Simulation summary

formula  symmetry  system  theory  mean frequency-normalised phonon broadening at 300 K from Boltzmann transport with the PBEsol functional [%]  interband tunnelling share of κ_lat at 300 K (Boltzmann equation, PBEsol functional) [%]
Ag2CdSnTe3Se  Cm, No. 8  temperature: 300  Boltzmann equation in PBEsol  5.23  6.83
kesterite Ag2ZnSnTe4  -  temperature: 300  Boltzmann equation in PBEsol  3.37  3.37